compound, symmetry, case, theory, remark, result
IrTe8I5, P-1, -, r2SCAN+rVV10, -, shortest Ir–Te distance 2.67 angstrom; nearest-neighbour spacing d(Te–Te) 2.81 angstrom; shortest Te–I distance 2.88 angstrom
Hf-Ti-Ir compound Hf3TiIr4, Imm2, -1% biaxial strain in the (100) plane, PBEsol, without LO-TO splitting, ω_max(Γ) 237 cm-1
Mn-Au compound MnAu8, I4/mmm, -, r2SCAN, -, orbital-resolved DOS at EF for Mn 3d (eV⁻¹ per Mn atom) 0.29; orbital-resolved DOS at EF for Au 5d (eV⁻¹ per Au atom) 0.099
CoC2N4H2, Pnnm, -, r2SCAN and HSE06, -, vibrational frequency with the highest IR intensity 2247 cm-1; maximum IR mode intensity 1399 km/mol; total infrared intensity 4504 km/mol; frequency of the highest polar LO mode 3459 cm-1
calcium indium oxide (Ca3In4O9), Cmm2, "gap: HSE06, wavelength: 193, period: 100, width: 30, height: 150", "r2SCAN with the gap of HSE06, with independent particles", -, refractive index n of the film at 193 nm 1.97; imaginary refractive index k of the film at 193 nm 0.49
Y-Pd-Al compound Y2PdAl3, P6_3/mmc, -, r2SCAN, -, "bare intraband plasma frequency ħω_p 3.63 eV; minimum principal-axis bare plasma energy ħω_p,min 3.39 eV; energy of the lowest plasmon mode 14.80 eV; quasi-static Q_LSPR (−ε1/ε2) at 633 nm 0.07; solar absorptivity of the opaque material 43 %; luminous transmittance T_lum for a 10 nm thin film 27 %"
Sn2TeS6, P-31m, positive charge carriers (holes), HSE06 with spin–orbit coupling, -, thermoelectric power (TEP) at 600 K with doping of 1e+18 per cubic centimetre 622 uV/K; thermoelectric power (TEP) at 600 K with doping of 1e+19 per cubic centimetre 424 uV/K; thermoelectric power (TEP) at 600 K with doping of 1e+20 per cubic centimetre 231 uV/K; thermoelectric power (TEP) at 600 K with doping of 1e+21 per cubic centimetre 86 uV/K
CsRbBr2F2, I4mm, at 3 GPa, r2SCAN, -, mean atomic volume 25.9 Å^3/atom
calcium magnesium scandium oxide (CaMgSc4O8), R3m, -, r2SCAN, -, E_hull 99 meV atom⁻¹; cohesive energy Ec 6.59 eV per atom; density ρ 3.51 g cm⁻³
(NH4)2C6O8N6, C2/m, -, r2SCAN+rVV10, -, C 2p orbital occupancy per atom 2.4; mean energy of the filled carbon 2p states measured from the valence band edge -5.67 eV; H 1s orbital occupancy per atom 0.5; mean energy of the filled hydrogen 1s states measured from the valence band edge -7.95 eV; O 2p orbital occupancy per atom 4.4; mean energy of the filled oxygen 2p states measured from the valence band edge -4.06 eV
TmLa2O4I, P4/mmm, -, PBEsol, -, density ρ 6.944 g cm⁻³; mean nearest-neighbor separation 2.458 angstrom; unit cell dimension a 4.004 angstrom; lattice parameter c 9.510 angstrom; average distance from the La site to its 4 nearest neighbors 2.261 angstrom
K-Cu-Bi compound K2CuBi, Cmcm, -, PBEsol, -, conduction-band effective mass 0.19 m_0
CuTiPS5, P-1, -, r2SCAN+rVV10, -, elastic tensor component C24 -1.0 GPa; elastic tensor component C25 0.9 GPa; elastic tensor component C26 -0.5 GPa; elastic tensor component C34 1.7 GPa; elastic tensor component C35 -1.0 GPa; elastic tensor component C36 1.8 GPa
magnesium copper zinc selenide (MgCuZn2Se4), I-42m, -, AM05, doubtful: it includes the strain energy of another functional's geometry, heat of formation -0.59 eV per atom
WMo3Te2Se6, P-6m2, at 300 K, r2SCAN+rVV10, -, cubic anharmonic force as a percentage of the harmonic force at classical thermal displacements 13; percentage of the inverse lifetime of heat-carrying phonons due to four-phonon collisions 2; off-diagonal contribution to lattice thermal conductivity in percent 0.00
amorphous Si79Al21 oxide, -, -, r2SCAN+rVV10, a learned potential made the glass; this method failed its lab check; its conductivities tend to be low, Allen–Feldman thermal conductivity κAF at 300 K 0.923 W/m-K; coefficient of thermal diffusivity at 300 K 0.534 mm²/s
strontium zinc aluminum silicide (Sr4Zn2AlSi5), P-6m2, "Ga atom occupying a Zn lattice site, 1 in 6", r2SCAN+SOC, doubtful: it includes the strain energy of another functional's geometry, substitution energy E_sub -0.35 eV
melt-quenched amorphous As10Se53Te37, -, -, r2SCAN with HSE06's shift, a learned potential made the glass, RI at 1550 nm 3.906
pentamagnesium digallide, Ibam, "neutral Ga vacancy, Ga-rich", r2SCAN, -, defect formation energy without geometry optimisation 1.49 eV
AgZn2GaS4, I-42m, -, r2SCAN, -, "m*_DOS (electrons) 0.19 m_0; 300 K effective density of conduction-band states NC 2.1e+18 cm^-3; energy separation to the next conduction band 1.36 eV; effective hole mass 1.1 m_0; m*_DOS,h 1.8 m_0; valence band effective density of states Nv at 300 K 6.2e+19 cm^-3"
LiMgInF6, P42nm, -, r2SCAN, -, E_hull 11 meV atom⁻¹; cohesive energy Ec 4.46 eV per atom; density ρ 4.10 g cm⁻³
plutonium zirconium arsenide (PuZrAs2), R-3m, -, r2SCAN, -, principal component of the electric field gradient at the zirconium site -2.23 ×10²¹ V/m²; η of the EFG at Zr 0.00; Zr quadrupolar coupling constant CQ (absolute value) 9.50 MHz; highest Zr NQR frequency 2.85 MHz; principal component of the electric field gradient at the arsenic site -0.56 ×10²¹ V/m²; η of the EFG at As 0.00
CdBeSe2, Pna21, interstitial Se, r2SCAN with HSE06 band edges, -, zero-phonon line for electron capture in charge state +1 2.29 eV; reorganisation energy λ for electron capture by a centre of charge +1 0.54 eV; peak emission energy Eem for electron capture at charge +1 (if radiative) 1.75 eV; emission FWHM at 300 K for electron capture in charge state +1 0.41 eV
Ba7Sn(BO3)6, R-3, -, r2SCAN, -, shortest B–O distance 1.37 angstrom; shortest Sn–O distance 2.07 angstrom; shortest Ba–O distance 2.64 angstrom
Cu2CdGeTeS3, Cm, at 300 K, r2SCAN, -, lattice thermal conductivity 3.6 W/m-K; kL (no isotope scattering) 3.6 W/m-K; lattice thermal conductivity at a crystallite size of 100 nm 1.8 W/m-K; lattice contribution to the thermal diffusivity 2.0 mm²/s; isochoric volumetric heat capacity 1.77 MJ/(m³ K); heat-capacity-weighted anharmonic linewidth (% of frequency) 2.8
Ni14PtAu, Amm2, -, r2SCAN, -, resistivity–mean free path product along the worst axis 11.1 ×10⁻¹⁶ Ω m²; transport spin polarization Pt 54 %
Hf3NbO, Pm-3m, -, r2SCAN, -, real part of the dielectric constant at a wavelength of 633 nm -2.8; ε2 at 633 nm 20
Zr2Ir2SbAs, Pm, -, r2SCAN, -, "b-axis hole mass mh,b 0.49 m_0; hole effective mass at 16 degrees from the direction perpendicular to the ab plane 0.58 m_0; hole effective mass at 16° from the a axis 0.70 m_0"
Ta-Rh-Ir-Pt compound TaRhIrPt, Pmmm, -, r2SCAN, -, heat of formation -0.71 eV per atom
LiCuTe, F-43m, -, PBEsol, -, lowest ω_opt(Γ) (< 0 if imaginary) 115.5 cm-1; optical birefringence (extraordinary minus ordinary) 0.000
Au-Ag-In compound AuAg4In, Cmmm, -, HSE06, doubtful: it includes the strain energy of another functional's geometry, heat of formation -0.09 eV per atom
BaY2PdO5, P4/mbm, -, r2SCAN, -, mean linear thermal expansivity at 1000 K 13.5 ×10⁻⁶ K⁻¹